Computed values

crystal, symmetry, functional, bulk elastic modulus [GPa]
Sr2Mg5In5, Pmmm, r²SCAN, 38